DFT results

crystal  space group  case  functional  surface ionisation energy [eV]
(110)-oriented orthorhombic TiRb<sub>2</sub>O<sub>3</sub> surface  Cmcm  -  r2SCAN+rVV10  2.80
(010)-oriented monoclinic HgMgSe<sub>2</sub> surface  Cm  film 8.6 angstroms in thickness  LDA  6.08
(110)-oriented monoclinic AlAuS<sub>2</sub> surface  P2/c  film 6.3 angstroms in thickness  LDA  6.59
(10-10)-oriented hexagonal Al<sub>2</sub>O<sub>3</sub> surface  P6<sub>3</sub>/mmc  film 5.2 angstroms in thickness  HSE  7.59